| Formula | Symmetry | System | Functional | Result |
|---|---|---|---|---|
| Sr2Cu2ZrSe5 | C2/m | - | r²SCAN shifted to the HSE06 gap | theoretical optical absorption onset relative to Eg 0.24 eV; direct absorption onset at α = 10 μm⁻¹ 2.17 eV; direct optical absorption coefficient α at λ = 589 nm 5.0 per μm; ideal solar cell efficiency for a 0.5 μm thick absorber with direct absorption only 17.8 % |
| Sr4Nb3O10 | I4/mmm | - | PBEsol+DMFT at 600 K, paramagnetic | DMFT mass enhancement 1.26; Sommerfeld coefficient γ per formula unit from DMFT 15.3 mJ/(mol K²); DMFT instantaneous local magnetic moment 1.495 μB; long-time local moment from DMFT 0.26 μB; DMFT spectral gap in the paramagnetic state 0.0 eV |
| V3Ru | Immm | - | PET-MAD-S 1.6 (machine-learned potential) | lowest ω_opt(Γ) (< 0 if imaginary) 187.4 cm⁻¹ |
| hexagonal germanium oxide | - | nitrogen substituting for oxygen neighboring nitrogen substituting for oxygen (NO–NO) | HSE06 | metastable (0/-1) charge transition level above the VBM 4.51 eV; metastable (0/-1) charge transition level below the CBM 0.96 eV; metastable (-1/-2) charge transition level above the VBM 4.22 eV; metastable (-1/-2) charge transition level below the CBM 1.25 eV |